First-principles data

Crystal, Symmetry, System, Method, Remark, Result
Y4Ge3S12, "R3c, No. 161", -, r²SCAN, -, formation energy -1.4 eV/atom
kravtsovite (PdAg2S), -, -, r²SCAN+SOC, "The undoped crystal's own electrons and holes change the coefficient by 10 μV/K or more up to 10²¹ per cm³ at 300 K, up to 10²¹ at 600 K and up to 10²¹ at 900 K, and the second set's often at heavier doping and lower temperature too. Those values, of which some even have their sign reversed, hang on the overlap, and on giving electrons and holes the same relaxation time. r2SCAN can close a real gap. HSE06 gives these bands no gap", undoped Seebeck coefficient with scattering by density of states (300 K) 6 μV/K; undoped Seebeck coefficient with scattering by density of states (600 K) 9 μV/K; undoped Seebeck coefficient with scattering by density of states (900 K) 7 μV/K
NiAgRuCu2Al5, "Cm, No. 8", -, GGA-PBEsol, doubtful: the cell and its end members may not have kept one structure, energy of mixing from NiAg2Cu2Al5 and NiRu2Cu2Al5 in the Cm structure -7.690 meV/atom
amorphous Ge23In15Te62, -, -, r²SCAN+rVV10, a learned potential made the glass, harmonic heat capacity (500 K) 0.218 J/(g K); harmonic heat capacity (600 K) 0.219 J/(g K)
ScTi4N5, Immm, "(011) surface, ending in half a plane of Sc over N", r²SCAN, -, tensile surface stress averaged over directions 2.4 N/m
ordered VS0.5Se1.5, "Pmm2, No. 25", using the Mo2SSe3 cell parameters, PBEsol+DMFT, -, largest lasting moment of a d shell in the paramagnet 0.624 μB; largest instantaneous moment of a d shell 1.881 μB; mass enhancement of the quasiparticles 1.647
CaAg2Ga2, "I4/mmm, No. 139", -, r²SCAN, -, states at the Fermi level 0.48 per eV per atom
CaInBi4, "Cmcm, No. 63", -, r²SCAN+rVV10, -, interband ε2 (3 eV) 8.5; interband ε2 (5 eV) 4.8
MgMn2MoO6, R3, -, r²SCAN+U, -, largest atomic moment 4.14 μB; magnetisation 0.00 T; lead of parallel spins over the best other order -15 meV per magnetic atom
"cubic TiPtGe(110)/cubic germanium(100) stack, fit 2", -, -, r²SCAN+rVV10, -, shortest distance across 2.41 Å; interface dipole -0.492 eV
ordered FrK3Te1.5Se0.5, "Fmm2, No. 42", using the Fr2Rb6Te3Se cell parameters, GGA-PBEsol, -, lowest optical phonon at the zone centre (negative if imaginary) 12.55 cm⁻¹; mean electronic relative permittivity 3.633; long-wavelength refractive index (mean over directions) 1.906
(100)-oriented CrCo3 surface, "I4/mmm, No. 139", thickness t = 3.5 Å, HSE, -, computed band gap 0.0 eV
La2CdO4, C2/m, -, r²SCAN, -, field gradient Vzz (Cd) -25.7 ×10²¹ V/m²; field gradient's asymmetry (Cd) 0.16
Mn2VAl, "Fm-3m, No. 225", "aluminum–vanadium anti-site defect pair, charge: 0", r²SCAN, -, energy to exchange two nearby atoms 0.29 eV
CaTi2F10, "C2, No. 5", -, r²SCAN, -, energy above hull 38 meV/atom; cohesive energy 5.33 eV/atom; density 2.65 g/cm³
Rh2CrSb, "I4/mmm, No. 139", -, r²SCAN, -, formation energy -0.4 eV/atom
Fr2BaNb2O7, "C2/m, No. 12", -, HSE, -, computed band gap 3.5 eV
Sr3Zn4Ge2, "C2/m, No. 12", -, r²SCAN, -, permittivity at 633 nm (ε1) -4.0; permittivity at 633 nm (ε2) 14
Ca2MnTe3, "Cmcm, No. 63", -, r²SCAN+rVV10, has imaginary modes, most imaginary phonon frequency -10 cm-1; highest phonon frequency 234 cm-1; highest longitudinal phonon frequency at gamma 233 cm-1
Pn-3m Cu2O(111) on P42/nmc HgI2(001), -, -, r²SCAN+rVV10 with HSE06 band edges, -, valence offset (film less substrate) 0.860 eV; conduction offset (film less substrate) 1.04 eV
BaCa2Y6O12, P-6, holes, HSE06+SOC, "The holes are so heavy that they may hop rather than move in bands, which the calculation assumes", Seebeck coefficient at 900 K (doping 1e+18 per cm³) 845 μV/K; Seebeck coefficient at 900 K (doping 1e+19 per cm³) 647 μV/K; Seebeck coefficient at 900 K (doping 1e+20 per cm³) 449 μV/K; Seebeck coefficient at 900 K (doping 1e+21 per cm³) 250 μV/K
rock-salt MnO, Fm-3m, start: HSE06, DFT (HSE06), -, band gap of the HSE06 run from which G0W0 starts 2.89 eV
HfZnGa2, "P4/mmm, No. 123", -, r²SCAN, -, shear modulus 71.6 GPa; Young's modulus 178 GPa; Poisson ratio 0.24; density 9.84 g/cm³; hydrostatic bulk modulus 116 GPa; universal anisotropy index 0.03
ordered Sn0.25Ge0.75Te, "Pmn2_1, No. 31", -, r²SCAN+SOC, "The undoped crystal's own electrons and holes change the coefficient by 10 μV/K or more up to 10¹⁸ per cm³ at 600 K and up to 10¹⁹ at 900 K, and the second set's often at heavier doping and lower temperature too. Those values hang on the gap, and on giving electrons and holes the same relaxation time. r2SCAN usually makes a gap too narrow. HSE06 gives these bands a gap of 0.64 eV", undoped Seebeck coefficient (300 K) 330 μV/K; undoped Seebeck coefficient (600 K) 201 μV/K; undoped Seebeck coefficient (900 K) 127 μV/K